First-principles data

r²SCAN+rVV10 run on C7H4BrNO3 (P2_1/c) finished: effective mass of electrons = 6.50 m_0